Calculated properties

## zirconium sulfide (ZrS3) (space group P21/m, no. 11)
DFT-r2SCAN results
total spin moment: 0.00 μB/formula unit

## CuBS2 (space group Pna21)
DFT-r2SCAN results
total magnetic moment: 0.00 μB per formula unit

## potassium barium scandium hydride (KBaScH6) (space group P-6, no. 174)
r2SCAN+rVV10 results
net moment: 0.00 μB/formula unit

## niobium vanadium boride (NbVB2) (space group Amm2, no. 38)
DFT-r2SCAN results
magnetic moment per formula unit: 0.00 μB

## cerium titanium silicide (CeTi2Si2) (space group I4/mmm, no. 139)
DFT-PBE results
magnetic moment: 0.00 μB/formula unit

## LaAlSi3O9 (space group P-6c2, no. 188)
DFT-r2SCAN results
magnetic moment per formula unit: 0.00 μB

## intermetallic Fe2Pt3Ni2 (space group Cm, no. 8)
vdW-DF-C09 results
remark: another spin order may be lower
total magnetic moment: 7.99 μB/formula unit

## scandium zirconium zinc antimonide (ScZr5ZnSb) (space group Pmm2, no. 25)
r2SCAN+rVV10 results
magnetic moment: 0.00 μB per formula unit

## CrPSe3 (space group R-3, no. 148)
r2SCAN+rVV10 results
total spin moment: 2.9 μB/formula unit

## Cd2MnICl5 (space group Cm, no. 8)
optB86b-vdW results
remark: another spin order may be lower
total magnetic moment: 5.00 μB/formula unit

## Gd2Sn (space group P63/mmc)
DFT-r2SCAN results
net magnetic moment: 16.0 μB per formula unit

## ruthenium iodide (RuI3) (space group C2/m, no. 12)
rVV10 results
remark: another spin order may be lower
magnetic moment: 0.91 μB/formula unit